Simulation summary

[r2SCAN meta-GGA] Pr3OsO7 in Cmcm: mean Os spin moment together with the spin it induces in its surroundings = 2.8 μB
[r²SCAN+rVV10] chromium selenide bromide in #156: mean Cr spin moment together with the spin it induces in its surroundings = 3 μB